Simulation summary

compound  space group  functional  result
O6 Os2 Sr1  P-31m  HSE  cell volume 124.7 Å³; number of formula units Z 1
Au1 F4 Rb2  I4/mmm  r²SCAN  cell volume (Z = 2) 282.0 Å³